First-principles data

Task: estimate the r²SCAN result for ZrCu2Ga (space group Fm-3m).
Answer: unit cell volume 236.0 Å³ and number of atoms in the cell 16

Q: What does MACE-MPA-0 (machine-learned potential) give for Ca3Mg (space group P-6m2)?
A: The volume of the unit cell is 152.5 Å³ and the number of formula units Z is 1.

Q: What does WC give for orthorhombic Mo2Nb3CN4 (space group Amm2)?
A: The volume of the unit cell (20 atoms) is 210.3 Å³ and the volume per atom is 10.52 Å³.

Q: What does PBEsol give for rhombohedral ordered Ga0.625Al0.375P0.5As0.5 (space group R3m)?
A: The conventional cell volume (hexagonal axes) is 1031 Å³ and the number of atoms in the cell is 48.

Q: What does SevenNet-l3i5+D3(BJ) (machine-learned potential) give for ScFBrI (space group R3m)?
A: The conventional cell volume (hexagonal axes, Z = 3) is 274.3 Å³.

Q: What does r²SCAN give for rhombohedral Sn2TiHf2C2 (space group R-3m)?
A: The cell volume (hexagonal axes) is 342.9 Å³, the number of atoms in the cell is 21 and the volume per atom is 16.33 Å³.

Q: What does B1WC give for trigonal Mg2Cd2SeTe3 (space group P3m1)?
A: The unit cell volume is 253.5 Å³ and the number of formula units Z is 1.

Q: What does HSE06 give for NbMoCr2C2 (space group P4mm)?
A: The unit-cell volume (6 atoms) is 66.01 Å³.

Task: estimate the r²SCAN+rVV10 result for monoclinic HoLa2Tl3Te6 (space group C2/m).
Answer: conventional cell volume 866.4 Å³ and number of atoms in the cell 24

Q: What does OFR2 give for inverse Heusler CoMn2Si (remark: doubtful)?
A: The cell volume V is 171.8 Å³ and the number of atoms in the cell is 16.

Task: estimate the r²SCAN result for tetragonal TmB2C2 (space group P4/mbm).
Answer: volume of the conventional unit cell 97.80 Å³, number of formula units Z 2 and volume per atom 9.780 Å³

Q: What does PBE give for orthorhombic Ta3W2HfN6 (space group Pmm2)?
A: The unit cell volume is 129.0 Å³, the number of atoms in the cell is 12 and the volume per atom is 10.75 Å³.

Q: What does r²SCAN give for tetragonal PdCa2H4 (space group I4/mmm)?
A: The unit cell volume (Z = 2) is 173.9 Å³.

Q: What does PET-MAD-S 1.6 (machine-learned potential) give for orthorhombic ordered Sr2InCu3Sn1.5Ge2.5 (space group Fmm2)?
A: The unit cell volume (80 atoms) is 1683 Å³.

Q: What does PET-OMat-S (machine-learned potential) give for cubic GaZnMn6N2 (space group Fm-3m)?
A: The volume of the unit cell (40 atoms) is 434.6 Å³.

Q: What does PBEsol give for tetragonal AgPdTa (space group I4mm)?
A: The volume of the unit cell (Z = 2) is 96.34 Å³.

Task: estimate the r²SCAN result for tetragonal YAsS (space group P4/nmm).
Answer: volume of the conventional unit cell (6 atoms) 124.0 Å³ and volume per atom 20.67 Å³

Q: What does r²SCAN give for hexagonal CaBaGe (space group P63/mmc)?
A: The volume of the conventional unit cell is 201.2 Å³ and the number of formula units Z is 2.

Q: What does PBEsol give for tetragonal Pt2GdGe2 (space group P4/nmm)?
A: The unit cell volume (10 atoms) is 182.9 Å³.

Q: What does HSE12s give for rhombohedral WNb2Hf2C5 (space group R3m)?
A: The cell volume V (hexagonal axes, Z = 3) is 339.8 Å³ and the volume per atom is 11.33 Å³.

Task: estimate the r²SCAN result for tetragonal Os4NbHf3 (space group I4/mmm).
Answer: volume of the conventional unit cell (Z = 2) 268.0 Å³

Task: estimate the PET-MAD-S 1.6 (machine-learned potential) result for TiPt (space group P4/mmm).
Answer: conventional cell volume 30.62 Å³ and number of atoms in the cell 2

Task: estimate the r²SCAN result for monoclinic HgMg2N2 (space group C2/m).
Answer: unit cell volume 297.5 Å³, number of atoms in the cell 20 and volume per atom 14.88 Å³

Task: estimate the r²SCAN+rVV10 result for monoclinic MoS4 (space group Pm).
Answer: unit-cell volume 469.4 Å³, number of formula units Z 4 and volume per atom 23.47 Å³

Q: What does r²SCAN give for åkermanite (MgCa2Si2O7)?
A: The cell volume is 304.8 Å³ and the number of atoms in the cell is 24.

Q: What does r²SCAN+U give for monoclinic HfNi2BaO6 (space group Cm)?
A: The unit cell volume is 1962 Å³ and the number of atoms in the cell is 160.

Q: What does r²SCAN give for orthorhombic Rh2NiSb3Te3 (space group P212121)?
A: The cell volume is 795.2 Å³ and the number of atoms in the cell is 36.

Task: estimate the PBEsol result for rhombohedral ordered In0.2Ga0.8P0.4Sb0.6 (space group R3m).
Answer: cell volume V (hexagonal axes) 784.6 Å³ and number of atoms in the cell 30

Task: estimate the r²SCAN+U+rVV10 result for orthorhombic VF4 (space group Pmna).
Answer: unit cell volume 121.1 Å³, number of atoms in the cell 10 and volume per atom 12.11 Å³

Task: estimate the r²SCAN+SOC result for Nb10Pb7 (space group P-31m).
Answer: volume of the unit cell 358.9 Å³, number of formula units Z 1 and volume per atom 21.11 Å³

Task: estimate the r²SCAN result for trigonal Na3AlB2O6 (space group P-3m1).
Answer: cell volume (12 atoms) 126.6 Å³

Task: estimate the PBEsol result for orthorhombic Ni5Pt3CoFe3 (space group Pmmm).
Answer: unit cell volume (Z = 1) 143.4 Å³